{"compound": "tetragonal GaZn₉Ag₂", "space_group": "P4/mmm", "method": "DFT-r2SCAN", "Vzz at the Ag nucleus [×10²¹ V/m²]": -1.24, "asymmetry parameter of the electric field gradient at Ag": 0.00, "Vzz at the Ga nucleus [×10²¹ V/m²]": 1.45, "asymmetry parameter of the electric field gradient at Ga": 0.00, "absolute value of eQV_zz/h at the gallium nucleus [MHz]": 5.99, "highest Ga NQR frequency [MHz]": 3.00}
{"compound": "K2NaAlAs2", "space_group": "Ibam", "method": "r2SCAN+rVV10 and r2SCAN", "Fröhlich polaron constant α of conduction electrons": 0.787, "Eb (electron polaron) [meV]": 19, "polaronic electron mass [m_e]": 0.21, "⟨ħω_LO⟩ [meV]": 24}
{"compound": "hexagonal RhLa₂Si₃", "space_group": "P6/mmm", "method": "DFT-r2SCAN", "temperature coefficient of resistivity at 300 K [% per K]": 0.37, "volume resistivity at 77 K [μΩ·cm]": 6.4, "lowest 8 nm nanowire resistivity among the three axes at 300 K [μΩ·cm]": 67, "current-weighted MFP at 300 K [nm]": 10, "Drude lifetime τD at T = 300 K [fs]": 16, "electronic contribution to the thermal conductivity at 300 K (Wiedemann–Franz law) [W/m·K]": 17}
{"compound": "tetragonal In₃CuSr", "space_group": "I4mm", "system": "using the LaCuIn₃ cell parameters", "method": "DFT-HSE06", "density of states within about 0.2 eV of the Fermi energy [states/eV per atom]": 0.331}
{"compound": "orthorhombic Cr₂CaO₄", "space_group": "Pmmn", "system": "300 K", "method": "r2SCAN+U", "third- to second-order force ratio F3/F2 in percent at classical thermal displacements": 14, "four-phonon percentage of the total scattering rate of heat-carrying phonons": 4, "tunnelling contribution as a percentage of thermal conductivity": 2}
{"compound": "monoclinic MoNb₃Ti", "space_group": "Cm", "method": "DFT-r2SCAN", "spectral width of the hyperbolic regime [eV]": 0.00, "mean interband ε″ (800–2500 nm)": 64}
{"compound": "cubic Al₁₆Ru₇Sc₆", "space_group": "Fm3̄m", "method": "DFT-r2SCAN", "bare intraband plasma frequency ħω_p [eV]": 2.56, "lowest plasmon excitation energy [eV]": 18.53, "−ε1/ε2 at 633 nm": 0.26, "solar absorptance at zero transmittance [%]": 41, "visible light transmittance of a 10 nm film [%]": 33, "mean interband ε″ (800–2500 nm)": 46}
{"compound": "monoclinic V₂SnCaO₈", "space_group": "C2/m", "system": "300 K", "method": "DFT-r2SCAN", "phononic part of the thermal conductivity [W/m·K]": 4.7, "monoisotopic lattice thermal conductivity [W/m·K]": 4.7, "κ_lat (grain size 100 nm) [W/m·K]": 3.4, "lattice thermal diffusivity [mm²/s]": 2.2, "volumetric heat capacity at constant volume [MJ/(m³ K)]": 2.14, "heat-capacity-weighted anharmonic linewidth (% of frequency)": 2.2}
{"compound": "BAs (110) with a PbTe (100) overlayer", "method": "r2SCAN+rVV10", "work of separation per unit area [J/m^2]": 0.539, "d_min (film–substrate) [Å]": 2.29, "interface dipole Δ [eV]": -1.01}
{"compound": "cubic La₂SrO₄", "space_group": "Fd3̄m", "system": "300 K", "method": "DFT-r2SCAN", "cutoff frequency for 50% of the phonon heat transport [cm⁻¹]": 41, "cutoff frequency for 90% of the phonon heat transport [cm⁻¹]": 105}
{"compound": "GeSb2S7", "space_group": "P-1", "method": "r2SCAN+rVV10", "crystallographic density Dx [g/cm^3]": 3.50, "E_hull (compound itself excluded from the hull) [meV atom⁻¹]": 36, "cohesive energy of the solid [eV atom⁻¹]": 3.36}
{"compound": "trigonal Sr₉Sb₃N₂", "space_group": "P3̄m1", "method": "r2SCAN+rVV10", "ρλ along the worst axis [×10⁻¹⁶ Ω m²]": 67.3}